{"compound": "NbPtSi", "space_group": "Pnma, orthorhombic", "method": "PBEsol", "formation energy per atom [eV atom⁻¹]": -0.88}
{"compound": "TlCuZrSe3", "space_group": "Cmcm", "method": "r2SCAN", "electric field gradient V_zz at Tl [×10²¹ V/m²]": -3.55, "asymmetry parameter of the electric field gradient at Tl": 0.25, "electric field gradient V_zz at Cu [×10²¹ V/m²]": 0.88, "asymmetry parameter of the electric field gradient at Cu": 0.04, "magnitude of C_Q(Cu) [MHz]": 4.70, "highest pure quadrupole resonance frequency of copper [MHz]": 2.35}
{"compound": "BaCuMgSe3", "space_group": "Cmcm", "method": "r2SCAN", "electronic density of states at the Fermi level N(E_F) [per eV per atom]": 0.66}
{"compound": "amorphous Ge27As19Te54", "method": "r2SCAN+rVV10", "remark": "a learned potential made the glass", "optical dielectric constant": 16.6, "relative permittivity ε_r (static)": 26.0}
{"compound": "bilayer with PbO on top of MoxW1−xSe2 (x = 0.75)", "method": "r2SCAN+rVV10 with HSE06 band edges", "remark": "this method failed a lab check: barrier for holes", "valence band offset (bottom layer relative to the top layer) [eV]": -0.0198}
{"compound": "KTmO2", "space_group": "R-3m, rhombohedral", "method": "PBEsol+U+SOC", "maximum local spin moment [μB]": 1.775, "highest atom-resolved orbital moment m_L in absolute value [μB]": 2.878}
{"compound": "Rb3Ce2AcS6", "space_group": "C2/m", "method": "r2SCAN+rVV10", "distance to the convex hull [meV per atom]": 4, "cohesion energy [eV atom⁻¹]": 4.93, "theoretical density [g cm⁻³]": 4.33, "formation energy per atom including spin-orbit coupling [eV atom⁻¹]": -2.141}
{"compound": "Fe4NiPt5", "space_group": "P4/mmm, tetragonal", "method": "r2SCAN", "real part of the dielectric constant at a wavelength of 633 nm": 1.1, "imaginary dielectric function ε_2(633 nm)": 29}
{"compound": "K6H2ICl3", "space_group": "C2/m, monoclinic", "method": "r2SCAN+rVV10", "distance to the convex hull [meV per atom]": 50, "cohesion energy [eV atom⁻¹]": 2.78, "theoretical density [g cm⁻³]": 2.11, "formation energy per atom including spin-orbit coupling [eV atom⁻¹]": -1.477}
{"compound": "Cs3NiCl7", "space_group": "P4/mbm, tetragonal", "method": "r2SCAN+U+rVV10 shifted to the HSE06 gap", "refractive index in the long-wavelength limit": 2.02, "optical dielectric constant": 4.09, "n at 589 nm": 2.32, "birefringence in the long-wavelength limit": 0.070, "birefringence at a wavelength of 589 nm": 0.014, "direct optical absorption onset E_onset at 1 μm⁻¹ [eV]": 1.85}
{"compound": "ZrSnO4", "space_group": "I-4m2, tetragonal", "method": "r2SCAN shifted to the HSE06 gap", "refractive index in the long-wavelength limit": 1.91, "optical dielectric constant": 3.65, "n at 589 nm": 1.95, "birefringence in the long-wavelength limit": 0.016, "birefringence at a wavelength of 589 nm": 0.016, "Abbe number (ν_d)": 38}
{"compound": "C2/m NbAs2(10-1) on Pbcn CaB2O4(101)", "method": "r2SCAN+rVV10", "remark": "this method failed a lab check: work of separation", "work of separation W_sep [J m⁻²]": 0.28}
{"compound": "C8H16BrCoN4O5", "space_group": "P2_1/m, monoclinic", "method": "r2SCAN+rVV10", "mean Bader atomic volume of nitrogen [Å³]": 9.7, "mean Bader atomic volume of hydrogen [Å³]": 5.2, "mean Bader atomic volume of cobalt [Å³]": 7.7, "mean Bader atomic volume of carbon [Å³]": 9.3, "mean Bader atomic volume of oxygen [Å³]": 15.2, "mean Bader atomic volume of bromine [Å³]": 38.8}
{"compound": "LaTlSeTe", "space_group": "P-6m2, hexagonal", "method": "HSE06", "bulk modulus B_0 [GPa]": 33}
{"compound": "hafnium titanate", "space_group": "Cmmm, orthorhombic", "method": "r2SCAN", "electric field gradient V_zz at Hf [×10²¹ V/m²]": -11.9, "asymmetry parameter of the electric field gradient at Hf": 0.03, "magnitude of C_Q(Hf) [MHz]": 969, "highest pure quadrupole resonance frequency of hafnium [MHz]": 208, "electric field gradient V_zz at Ti [×10²¹ V/m²]": 3.75, "asymmetry parameter of the electric field gradient at Ti": 0.11}
{"compound": "Pt2InGa3", "space_group": "Pmc2_1, orthorhombic", "method": "r2SCAN", "R at λ = 450 nm [%]": 56, "R at λ = 550 nm [%]": 59, "R at λ = 633 nm [%]": 61, "R at λ = 650 nm [%]": 62}